Computed values

* Cu₂SrBaO₄ in P4/mmm, tetragonal: DFT-r2SCAN Weiss constant θ -354 K, width of the magnon spectrum 515 meV, maximum magnon velocity 110 km s⁻¹